First-principles data

According to r2SCAN+rVV10, SnTiO3(100) (space group No. 11) (outermost layer Sn, subsurface O) has a Δz of surface Sn (positive away from the slab center) of -0.01 Å.